Computed values

Within r²SCAN+U+rVV10, CaNi4O8 (R-3m) is found to have an elongation of the crystal's equilibrium form of 1, an ECS flatness of 1.07, a mean surface energy of the equilibrium morphology of 1.15 J m-2, a 5 nm particle formation energy of -1.125 eV per atom and a particle sphericity from the Wulff construction of 0.90.
orthorhombic LaYMg (Cmcm, no. 63) was studied in r2SCAN, where its formation energy equals -0.06 eV per atom.
Hᵢ in rhombohedral CdCN₂ (R3̄m, no. 166) was studied in HSE06, where its transition level (-/+) above Ev equals 2.14 eV and its transition level (-/+) below Ec equals 1.49 eV.
Hf3Zr3Co4 (Amm2) was studied in r2SCAN, where its formation energy equals -0.14 eV per atom.
tetragonal Sc₅Ni₄Ga (P4/mmm, no. 123) was studied in r2SCAN, where its theoretical density equals 5.414 g/cm^3, its average nearest-neighbor distance equals 2.743 Å, its lattice constant a equals 3.175 Å, its c lattice constant equals 16.11 Å and its average Ni-site bond length (8 nearest neighbors) equals 2.735 Å.
Within r²SCAN with HSE06 band edges, B_Si in α-quartz SiO₂ (P3₂21, no. 154) (Δμ at the growth limit of lowest defect ΔHf) (remark: further charges may be stable) is found to have a defect formation energy at mid-gap of 0.70 eV.
Within r²SCAN+rVV10, BiOS (I4/mmm) is found to have a shallow-acceptor binding energy (hydrogenic effective-mass model) of 6.0 meV, an effective Bohr radius of a hydrogenic acceptor of 22.6 Å, an ionisation energy of a hydrogen-like donor of 4.2 meV, an effective Bohr radius of a hydrogenic donor of 37.2 Å and a static dielectric constant for point-charge screening of 48.2.
triclinic Zr₆Pd₅Pt (P1̄, no. 2) was studied in r2SCAN, where its 4d-projected local density of states at the Fermi level per eV per zirconium atom equals 1.01, its 4d-projected local density of states at the Fermi level per eV per palladium atom equals 0.22 and its 5d-projected local density of states at the Fermi level per eV per platinum atom equals 0.23.
tetragonal Ag₂GaSnS₄ (I4̄, no. 82) was studied in HSE06, where its largest sphere-integrated Sn moment magnitude equals 0.15 Bohr magnetons and its largest sphere-integrated S moment magnitude equals 0.12 Bohr magnetons.
Within r²SCAN+rVV10, P-4m2 InGaSb2(001) [zincblende (100)] on Fm-3m MgO(100) is found to have a separation work of 0.428 J m-2, a d_min (film–substrate) of 1.98 Å and an interface dipole barrier of 1.11 eV.
Pm-3m FeCo(110) on Im-3m Fe(110) was studied in r²SCAN+rVV10, where its separation work equals 5.96 J m-2, its d_min (film–substrate) equals 2.45 Å and its work function of FeCo minus that of Fe equals -0.0314 eV.
Within r2SCAN, rhombohedral Ga₇S₁₀ (R32, no. 155) is found to have a linear pressure coefficient of Eg of 95.7 meV/GPa, a calculated volumetric deformation potential of the energy gap of -2.55 eV, a calculated change in the smallest direct energy gap per unit volumetric strain of -2.53 eV and a hydrostatic bulk modulus of 26.6 GPa.